Calculations on In4AlN3Sb2 [Cm] with PET-OMat-S (machine-learned potential) (remark: doubtful: it relaxed to a cell whose proportions differ from the given one's by over 8%) yield a conventional cell volume (Z = 2) of 419.8 Å³ and a volume per atom of 20.99 Å³.
Calculations on ordered Ba0.5Sr0.5TiO3 [#44] with GGA-PBEsol yield a conventional cell volume (20 atoms) of 245.7 Å³ and a volume per atom of 12.29 Å³.
Calculations on zinc-blende GaP with vdW-DF2 yield a conventional cell volume (Z = 4) of 178.7 Å³.
With r²SCAN+SOC, we obtain for Ge3Si6C [#160] a conventional cell volume (hexagonal axes, Z = 3) of 566.6 Å³.